First-principles data

r2SCANh gives K4Pd2SeTe3 (Cm, No. 8) (remark: doubtful: it includes the strain energy of another functional's geometry) a mixing energy relative to K2PdSe2 and K2PdTe2 in the Cmc21 structure of 10.68 meV atom⁻¹.
r2SCAN meta-GGA gives PbGa2 (I4/mmm) a C33 of 57.58 GPa, a C44 of 4.20 GPa, a Poisson's ratio (Voigt–Reuss–Hill average) of 0.455, a longitudinal acoustic velocity (polycrystalline average) of 2.533 km s⁻¹, a transverse acoustic velocity vT in polycrystalline form of 0.729 km s⁻¹ and a Debye characteristic temperature from elastic data of 87.19 K.
mBEEF gives Al4CeIrSi2 (P4/mmm, No. 123) (remark: doubtful: the average over energy may be far from the value at the Fermi level itself, and can even change the other way) a density of states within about 0.2 eV of the Fermi energy of 0.698 states/eV per atom.
r2SCAN+rVV10 predicts that AgInMg2Se4 (Cm, No. 8) has a VB1–VB2 splitting of 0.31 eV.
r2SCAN+U gives Rb3Ba2PuO6 (C2/m) a ΔE_hull of 0.0 meV atom⁻¹ and a crystal density of 5.93 g/cm3.
r2SCAN+rVV10 predicts that Br3CsZn (C2/m, No. 12) has a formation energy from the elements of -1.48 eV atom⁻¹.
r2SCAN meta-GGA predicts that pyrite-type PtP2 (Pa-3) has an ω_max of 526 1/cm, a mean phonon frequency of 302 1/cm, a Debye temperature from the first moment of the phonon density of states of 580 K, a largest phonon band gap of 61 1/cm, a zero-point vibrational energy of 56.3 meV atom⁻¹ and a mass-specific isochoric heat capacity at 298 K of 0.240 J/g·K.
r2SCAN+rVV10 gives HfScTe4 (P2/m, No. 10) an energy of exfoliation of 22.3 meV/Å^2, an exfoliation energy E_exf of 102 meV atom⁻¹, a Fermi-level DOS of the isolated layer of 0.28 per eV per atom, a monolayer work function of 5.78 eV and a vertical distance between the top and bottom atoms of a layer of 3.60 Å.
r2SCAN+rVV10 predicts that ordered HfSe1.5S0.5 (Pmn2_1, No. 31) has a per-axis rms displacement of Hf atoms from equilibrium at 0 K of 0.035 Å, a per-axis rms displacement of Se atoms from equilibrium at 0 K of 0.040 Å and a per-axis rms displacement of S atoms from equilibrium at 0 K of 0.048 Å.
HSE06 hybrid DFT predicts that a Va(Zr) center in BaO3Zr (I4/mcm, No. 140) has a charge-state transition level (+4/+3) referenced to the VBM of 0.54 eV, a charge-state transition level (+4/+3) under the CBM of 4.16 eV, a charge-state transition level (0/-4) referenced to the VBM of 1.45 eV and a charge-state transition level (0/-4) under the CBM of 3.25 eV.
r2SCAN+rVV10 predicts that La6P2S3Sb (C2/m, No. 12) has a width of the hyperbolic region of 0.00 eV and a mean imaginary dielectric constant ε₂ due to interband transitions at wavelengths of 800 to 2500 nm of 3.1.
r2SCAN+rVV10 predicts that Ba3Li4Sb4 (Immm, No. 71) has an elastic stiffness C44 of 19.0 GPa, an elastic stiffness C55 of 29.3 GPa and an elastic stiffness C66 of 35.9 GPa.